formula & space group & theory & result \\
\hline
antiperovskite Sr3PbO & Pm-3m & r2SCAN+rVV10 & unit cell volume (Z = 1) 136.0 Å³; volume per atom 27.20 Å³ \\
tetragonal Mg₂GeO₄ & I4/mmm, no. 139 & MS0 & unit cell volume (Z = 2) 142.4 Å³ \\
monoclinic K₂HgFe₂O₅ & P2/c, no. 13 & r2SCAN+U & unit cell volume 345.4 Å³; number of atoms in the cell 20 \\
LiPd2Sn & Fm-3m & DFT (PBEsol) & unit cell volume (16 atoms) 244.4 Å³ \\
tetragonal MgMnO₂ & I-42d, no. 122 & r2SCAN+U & unit cell volume 200.2 Å³; number of atoms in the cell 16; volume per atom 12.51 Å³ \\
tetragonal LiLuS₂ & I4₁/amd, no. 141 & DFT-LDA & unit cell volume (16 atoms) 290.5 Å³; volume per atom 18.16 Å³ \\
tetragonal Ta & I4/mmm, no. 139 & PET-OMat-S (machine-learned potential) & unit cell volume 37.33 Å³; number of atoms in the cell 2 \\
HfSn3S5Se3 & Pm & r2SCAN+D3(BJ) & unit cell volume (12 atoms) 291.5 Å³ \\
monoclinic HfSnTe₃S & Pm, no. 6 & r2SCAN+D3(BJ) & unit cell volume 183.6 Å³; number of formula units Z 1 \\
ZnHg3Te4 & P-43m & DFT-LDA & unit cell volume 257.5 Å³; number of atoms in the cell 8 \\
trigonal GaScO₃ & P3m1, no. 156 & SevenNet-l3i5+D3(BJ) (machine-learned potential) & unit cell volume 59.26 Å³; number of formula units Z 1; volume per atom 11.85 Å³ \\
orthorhombic SnGe & Amm2, no. 38 & DFT (PBEsol) & unit cell volume 361.6 Å³; number of formula units Z 8; volume per atom 22.60 Å³ \\